Calculated properties

| crystal | space group | method | remark | magnetic moment [μB per formula unit] |
|---|---|---|---|---|
| Rb2Ag2PuTe4 | C2/m | r2SCAN+rVV10 | - | 0.00 |
| Ra2ZnP2 | Ibam | r2SCAN+rVV10 | - | 0.00 |
| rhombohedral V₅Ga₂C₃ | R-3m, no. 166 | PBEsol | - | 0.00 |
| orthorhombic Nd₂Hf₃O₈Cl₂ | Pbcn, no. 60 | r2SCAN+rVV10 | 4f moments left out | 0.00 |
| orthorhombic MgPtMoO₆ | Pna2₁, no. 33 | r2SCAN | - | 0.00 |
| tetragonal EuCuSeF | P4/nmm, no. 129 | HSE06 | - | 7.0 |
| rhombohedral Y₆Ni₂₃ | R3m, no. 160 | r2SCAN | the magnetic order is undecided | 6.88 |
| tetragonal LaCuTe₂ | I-42d, no. 122 | r2SCAN | - | 0.00 |